1. orthorhombic SrCoN (strontium cobalt nitride) (space group Pbcm, no. 57), double counting: fixed, kelvin: 600: PBEsol+DMFT at 600 K with a fixed double counting, paramagnetic DMFT mass enhancement 3.1, coefficient of the T-linear electronic heat capacity per formula unit in DMFT 25.2 mJ/(mol K²), largest long-lived local moment along one axis in paramagnetic DMFT 1.0 μB, largest single-axis instantaneous local moment from dynamical mean-field theory 1.70 μB
2. rhombohedral CaLaTi$_2$O$_6$ (calcium lanthanum titanium oxide) (space group R32, no. 155): PBEsol+DMFT at 600 K, paramagnetic DMFT mass enhancement 1.5, coefficient of the T-linear electronic heat capacity per formula unit in DMFT 13.3 mJ/(mol K²), largest single-axis instantaneous local moment from dynamical mean-field theory 1.26 μB, largest long-lived local moment along one axis in paramagnetic DMFT 0.2 μB, DMFT bandgap E$_g$ in the PM phase 0.0 eV
3. tolbachite (copper(II) chloride), double counting: following, kelvin: 600: PBEsol+DMFT at 600 K, paramagnetic DMFT mass enhancement 1.1, coefficient of the T-linear electronic heat capacity per formula unit in DMFT 6.2 mJ/(mol K²), largest long-lived local moment along one axis in paramagnetic DMFT 0.1 μB, largest single-axis instantaneous local moment from dynamical mean-field theory 0.46 μB
4. rhombohedral LiTcO$_3$ (lithium technetium oxide) (space group R3c, no. 161), double counting: following, kelvin: 600: PBEsol+DMFT at 600 K, paramagnetic DMFT mass enhancement 1.8, coefficient of the T-linear electronic heat capacity per formula unit in DMFT 13.3 mJ/(mol K²), largest long-lived local moment along one axis in paramagnetic DMFT 0.8 μB, largest single-axis instantaneous local moment from dynamical mean-field theory 1.92 μB
5. hexagonal Ti$_3$Se$_4$ (titanium selenide) (space group P6$_3$/m, no. 176): PBEsol+DMFT at 600 K with a fixed double counting, paramagnetic DMFT mass enhancement 1.3, coefficient of the T-linear electronic heat capacity per formula unit in DMFT 8.7 mJ/(mol K²), largest single-axis instantaneous local moment from dynamical mean-field theory 1.61 μB, largest long-lived local moment along one axis in paramagnetic DMFT 0.2 μB
6. paramontroseite VO2 (space group Pnma): PBEsol+DMFT at 600 K, paramagnetic DMFT mass enhancement 2.2, coefficient of the T-linear electronic heat capacity per formula unit in DMFT 28.0 mJ/(mol K²), largest single-axis instantaneous local moment from dynamical mean-field theory 1.58 μB, largest long-lived local moment along one axis in paramagnetic DMFT 0.7 μB, DMFT bandgap E$_g$ in the PM phase 0.0 eV; vs expt.: VO2 (phase not stated): band gap = 0.67 eV (semiconducting state, below transition)
7. orthorhombic Na$_3$Fe$_2$CuAs$_3$ (sodium iron copper arsenide) (space group Cmme, no. 67), double counting: fixed, kelvin: 600: PBEsol+DMFT at 600 K with a fixed double counting, paramagnetic DMFT mass enhancement 3.0, coefficient of the T-linear electronic heat capacity per formula unit in DMFT 35.1 mJ/(mol K²), long-time local moment from DMFT 1.8 μB, instantaneous local moment from dynamical mean-field theory 2.40 μB